Calculated properties

the (101) tetragonal Mo5Si3 surface (I4/mcm, tetragonal) (top layer Mo, then Si) was studied in DFT (r2SCAN), where its work function equals 4.43 eV.

Pu2OBr8 (Immm) was studied in r2SCAN+rVV10 shifted to the HSE06 gap, where its long-wavelength index of refraction equals 2.30, its ε_inf equals 5.31, its 589 nm refractive index equals 2.08, its long-wavelength refractive-index anisotropy equals 0.471, its birefringence value (Δn) at λ = 589 nm equals 0.448 and its lowest photon energy with direct absorption coefficient α_dir ≥ 1 μm⁻¹ equals 1.22 eV.

Within r2SCAN+rVV10 shifted to the HSE06 gap, Ca4GeSe5 (I4) is found to have a long-wavelength index of refraction of 2.55, an ε_inf of 6.49, a 589 nm refractive index of 2.77, a long-wavelength refractive-index anisotropy of 0.011, a birefringence value (Δn) at λ = 589 nm of 0.081 and a ν_d of 7.8.

Within DFT (LDA), Li7Nb12N24 (P-1, triclinic) (using the Li7Nb12O24 cell parameters) is found to have an average DOS within approximately ±0.4 eV of the Fermi level of 0.264 states/eV per atom.

Within DFT (r2SCAN), Y5Zr (Cmmm, orthorhombic) is found to have a d_NN(Y–Y) of 3.44 Å and an Y–Zr nearest-neighbor distance of 3.44 Å.

MgGeBi2 (I-42d) was studied in r2SCAN+rVV10, where its mean atomic volume equals 33.9 Å3/atom.

Within DFT (LDA), SrCaMgAsSb (Cmc2_1, orthorhombic) is found to have a harmonic average of the effective mass of holes over crystal directions of 0.340 mₑ.

Ba3Mg2PuO9 (P-3m1) was studied in DFT (r2SCAN), where its theoretical VBM-to-CBM gap of the insulating spin channel equals 1.59 eV.

Measurements on TiB2 (P6/mmm) find a bulk modulus of 244 GPa. AlB2-type TiB2 was studied in DFT (r2SCAN), where its B_0 equals 261 GPa.

Within r2SCAN+SOC, n-type conduction in Sr5Si3 (I4/mcm, tetragonal) (remark: The undoped crystal's own electrons and holes change the coefficient by 10 μV/K or more up to 10²¹ per cm³ at 300 K, up to 10²¹ at 600 K and up to 10²¹ at 900 K, and the second set's often at heavier doping and lower temperature too. Those values, of which some even have their sign reversed, hang on the overlap, and on giving electrons and holes the same relaxation time. r2SCAN can close a real gap. HSE06 gives these bands no gap) is found to have a Seebeck coefficient S at T = 300 K and doping concentration 1e+18 cm⁻³ of 11 uV/K, a Seebeck coefficient S at T = 300 K and doping concentration 1e+19 cm⁻³ of 11 uV/K, a Seebeck coefficient S at T = 300 K and doping concentration 1e+20 cm⁻³ of 11 uV/K and a Seebeck coefficient S at T = 300 K and doping concentration 1e+21 cm⁻³ of -13 uV/K.

Ba2PtZrO6 (Fm-3m, cubic) was studied in DFT (r2SCAN), where its averaged LO-phonon energy E_LO equals 63 meV.

UIrAl (P-62m, hexagonal) was studied in DFT (r2SCAN), where its 11 component of the elastic stiffness tensor in Voigt notation equals 203 GPa, its 12 component of the elastic stiffness tensor in Voigt notation equals 82.9 GPa, its 13 component of the elastic stiffness tensor in Voigt notation equals 132 GPa, its 33 component of the elastic stiffness tensor in Voigt notation equals 242 GPa and its 44 component of the elastic stiffness tensor in Voigt notation equals 64.4 GPa.

K5(O2)Br3 (P4/mbm, tetragonal) was studied in r2SCAN+rVV10, where its formation energy from the elements equals -1.66 eV/atom.

HgCd4S5 (R3m, rhombohedral) (temp. 300 K) was studied in r2SCAN+rVV10, where its lattice thermal conductivity along the a axis within a single 100 nm grain equals 2.0 W m-1 K-1, its phonon thermal conductivity in the b direction inside one 100 nm grain equals 2.0 W m-1 K-1 and its intragranular κ_lat along the c axis (grain size 100 nm) equals 0.64 W m-1 K-1.

Within DFT (r2SCAN), Lu3AlO6 (R-3) is found to have an electron Fröhlich coupling constant of 1.55, an electron polaron binding energy E_p of 121 meV, an e⁻ polaron eff. mass of 0.54 mₑ, a hole polaron coupling constant (Froehlich alpha) of 4.17 and a binding energy E_pol of a hole polaron of 341 meV.

Within DFT (r2SCAN), NdP3O9·3H2O (P-6, hexagonal) is found to have a H–O nearest-neighbor distance of 0.97 Å, a P–O nearest-neighbor distance of 1.49 Å and a Nd–O nearest-neighbor distance of 2.48 Å.